DFT results

Ag2HgSiSe3S (#8)
functional: r2SCAN+rVV10
elastic constant (C46): -1.1 GPa